Computed values

Crystal	Symmetry	Case	Functional	Lowest zone-centre optic mode frequency (negative when imaginary) [cm⁻¹]
Mg2Hg4Se5S	Cm	-0.75% biaxial strain in the (100) plane	DFT (r2SCAN)	21.34
ScSb2Se2S2Br	C2/m	+2% uniaxial strain along [010]	r2SCAN+D3(BJ)	45.92
Na₂RbCs₃As₂	P3m1, #156	at the lattice parameters of Cs₃RbNa₂P₂	SG4	28.05
Fe₃Co₂	C2/m, #12	ε_biax = -1.2% in the (001) plane	PET-OMat-S (machine-learned potential)	152.9
LiK₂P	Cmcm, #63	-	DFT (r2SCAN)	78.04
Pt₂ZrS₂Se₄	P3m1, #156	-	r2SCAN+D3(BJ)	25.35
InIrO₄	I4₁md, #109	-	SevenNet-l3i5 (machine-learned potential)	87.29
Co₂Ru₂YLaB₄	C222, #21	-0.75% uniaxial strain parallel to [100]	CHGNet 0.3.0 (machine-learned potential)	66.23
InRhHf₄	P4/mmm, #123	+2.4% biaxial (001) strain at constant perpendicular cell length	PET-OMAD-S (machine-learned potential)	51.27
Co₃Ni	Pm3̄m, #221	at the lattice parameters of MoCo₃	DFT (r2SCAN)	174.8
InZr₂N	P6₃/mmc, #194	ε_biax = +2% in the (112̄0) plane	DFT-PBEsol	61.15
Al₂Co₃V	P4/mmm, #123	-2.4% uniaxial strain parallel to [001]	DFT-PBEsol	154.2
CaYS2	P63/mmc	-	PET-OMAD-S (machine-learned potential)	70.79
AuV₅	Cmmm, #65	-	hybrid DFT (HSE06)	125.4
Pt₂Rh	Immm, #71	-	DFT (r2SCAN)	107.5
TeSeO6	R-3	+2.4% uniaxial strain along [0001]	DFT-PBEsol	200.9